Simulation summary

When rhombohedral MgHg2ZnTe4 (R3m, rhombohedral) is calculated with WC, the volume of the unit cell (hexagonal axes) is 773.3 Å³ and the number of atoms in the cell is 24. When tetragonal Li2CdSiTe4 (I-42m, tetragonal) is calculated with HSE12s, the volume of the unit cell (16 atoms) is 485.5 Å³. When monoclinic Zr6NbGeO16 (C2, monoclinic) is calculated with DFT (PBE), the volume of the unit cell is 546.5 Å³, the number of formula units Z is 2 and the volume per atom is 11.38 Å³. We ran r2SCAN+SOC on V6AgNi (Pm-3) and found that its volume of the unit cell is 106.6 Å³ and its number of atoms in the cell is 8.